First-principles data

Ni3O8P2 in R-3m, species: O2, start: crystal by r2SCANh -> first-stage gravimetric O2 release capacity 19.7 %